{"formula": "NaTlFe2Te4", "sg": "C2", "xc": "PET-OMat-S (machine-learned potential)", "remark": "doubtful: it relaxed to a cell whose proportions differ from the given one's by over 8%", "unit-cell volume [Å³]": 491.5, "number of formula units Z": 2}
{"formula": "GdGa", "sg": "Cmcm", "xc": "r2SCAN", "unit-cell volume (Z = 4) [Å³]": 195.2}
{"formula": "argyrodite-type Ag8SiS6", "sg": "Pna21", "xc": "vdW-DF-cx", "remark": "it relaxed far from the starting structure", "unit-cell volume [Å³]": 1141, "number of formula units Z": 4}
{"formula": "W2Pt4Ni3", "sg": "C2/m", "xc": "PBEsol", "unit-cell volume (Z = 2) [Å³]": 243.5}
{"formula": "rocksalt mercury telluride", "sg": "Fm-3m", "xc": "LDA", "unit-cell volume [Å³]": 204.8, "number of formula units Z": 4}
{"formula": "IrCo4Ni2", "sg": "R3m", "xc": "PBEsol", "unit-cell volume (hexagonal axes, 21 atoms) [Å³]": 234.9, "volume per atom [Å³]": 11.19}
{"formula": "λ-manganese dioxide", "xc": "PBE+U", "unit-cell volume (Z = 16) [Å³]": 557.8}
{"formula": "ThSe2S", "sg": "Pm", "xc": "r2SCAN+D3(BJ)", "unit-cell volume [Å³]": 224.6, "number of formula units Z": 2}
{"formula": "In", "sg": "Fm-3m", "xc": "PBE", "unit-cell volume [Å³]": 111.2, "number of atoms in the cell": 4}
{"formula": "titanium dioxide-II", "sg": "Pbcn", "xc": "CHGNet 0.3.0 (machine-learned potential)", "unit-cell volume [Å³]": 126.6, "number of formula units Z": 4, "volume per atom [Å³]": 10.55}
{"formula": "hexagonal InGaO3", "sg": "P63/mmc", "xc": "HSE06", "unit-cell volume [Å³]": 114.8, "number of atoms in the cell": 10}
{"formula": "SrAlSbO4", "sg": "P21/c", "xc": "r2SCAN", "unit-cell volume (Z = 4) [Å³]": 488.9}